Calculated properties

Task: estimate the r²SCANh result for sulvanite-type Cu3NbSe4.
Answer: volume of the unit cell (Z = 1) 182.8 Å³

Task: estimate the PET-OMat-S (machine-learned potential) result for TaGe2 (tantalum germanide) (space group I4/mmm).
Answer: volume of the unit cell 99.10 Å³ and number of atoms in the cell 6

Q: What does r2SCAN meta-GGA give for Ag2GeSeS2 (space group Cmc21)?
A: The volume of the unit cell (24 atoms) is 565.0 Å³.

Q: What does r2SCAN meta-GGA give for LiSn2N3 (space group Cmc21)?
A: The volume of the unit cell is 338.2 Å³ and the number of formula units Z is 4.

Task: estimate the r2SCAN meta-GGA result for Cs2NaFeClF5 (space group I4mm).
Answer: volume of the unit cell (20 atoms) 378.1 Å³

Q: What does DFT (PBEsol) give for intermetallic Pd2Mn2PtNi2 (space group Amm2) (remark: not the ground state)?
A: The volume of the unit cell is 368.4 Å³ and the number of formula units Z is 4.

Q: What does DFT (PBEsol) give for cubic perovskite CsCaF3 (space group Pm-3m)?
A: The volume of the unit cell is 90.72 Å³ and the number of formula units Z is 1.

Task: estimate the r²SCAN+U result for LiCu3Fe4O12 (lithium copper iron oxide) (space group Im-3).
Answer: volume of the unit cell (Z = 2) 386.4 Å³